Computed values

r2SCAN meta-GGA gives MnCo3 (space group Pmmn, no. 59) an energy of formation of 0.07 eV per atom.